Within r2SCAN+rVV10, Ag2PbF6 (P-1, #2) is found to have an electron effective mass of 2.30 m_e.
Within r²SCAN, Y5IrPd4 (P4/mmm) is found to have a reflectivity (450 nm) of 34 %, a reflectivity (550 nm) of 47 %, a reflectivity (633 nm) of 58 % and a reflectivity (650 nm) of 59 %.
CsSrCO3F (P-6m2, #187) ((11-20)-plane biaxial strain: -3%, cell clamped out of plane) was studied in HSE, where its calculated lowest direct bandgap equals 6.218 eV, its energy difference ΔE with respect to the unstrained lattice equals 13.07 meV per atom and its average in-plane stress (tensile positive) equals -3.866 GPa.
Within r²SCAN, HfZrPd2 (P4/mmm, #123) is found to have a Fermi-level DOS projected onto Hf 5d orbitals (per eV per Hf atom) of 1.14, a Fermi-level DOS projected onto Zr 4d orbitals (per eV per Zr atom) of 1.46 and a Fermi-level DOS projected onto Pd 4d orbitals (per eV per Pd atom) of 0.32.